Calculated properties

NbAu2Co (P4/mmm) by GGA-PBEsol (remark: another spin order may be lower) -> magnetic moment per formula unit 1.70 μB
L12 Pd₃Fe by GGA-PBE -> magnetic moment per formula unit 4.31 μB
LiBeB₃N₄ (#160) by r2SCANh -> magnetic moment per formula unit 0.00 μB
Na₅CoO₄ (#31) by r2SCAN meta-GGA -> magnetic moment per formula unit 0.00 μB